Calculated properties

Task: estimate the Boltzmann equation in r2SCAN+rVV10 result for ZnBe3Te4 in I-42m (temperature: 300).
Answer: direction-averaged lattice thermal conductivity κ_L at room temperature from dispersion-corrected r2SCAN 22.8 W m⁻¹ K⁻¹, 300 K lattice thermal conductivity (LTC) in the lowest-κ direction from r2SCAN Boltzmann transport calculations 21.20 W m⁻¹ K⁻¹, max/min LTC anisotropy at room temperature (DFT-r2SCAN + BTE) 1.12, mean fractional phonon linewidth at room temperature from r²SCAN Boltzmann transport calculations 0.42 % and wave-like tunneling fraction of the lattice thermal conductivity at room temperature from the Boltzmann transport equation with r2SCAN 0.34 %